First-principles data

| Formula | Space group | System | Method | Calculated band gap [eV] |
|---|---|---|---|---|
| CuIrS4 | P21/c | - | HSE | 0.00 |
| Ba2BiNpO6 | C2/m | - | HSE | 2.91 |
| TiAl3-type Pd3In | I4/mmm | +3% uniaxial strain along [100], other dimensions held | r²SCAN | 0.00 |
| ordered Hf0.5Zr0.5O2 | Cmmm | +1% biaxial strain in the (100) plane | GGA-PBEsol | 3.64 |
| Bi2TeSeI2 | Pm | - | r²SCAN+rVV10 | 1.52 |
| NiPdTeO6 | P42nm | - | HSE | 1.86 |
| Pb2OSe | I-42d | - | PBE0 | 1.33 |
| PbHg4SeTe4 | R3m | - | GAM | 0.00 |
| Rb3(B12H12)Cl | R-3m | - | GW (G0W0@r²SCAN) | 8.01 |
| Fr3Hg2Cl2F5 | I4/mmm | - | HSE | 2.94 |
| CsK(SH)2 | Pm | - | HSE | 4.20 |
| NaMg2In2Cl7 | C2/m | - | HSE | 4.17 |
| tetragonal SrMoO4 | - | - | GW (G0W0@r²SCAN) | 6.23 |
| Ga2AlP3 | P3m1 | - | HSE | 2.27 |
| LiLaNiP2 | P4/nmm | - | HSE | 0.00 |
| BaYbMgAs2 | Cmc21 | - | HSE | 0.62 |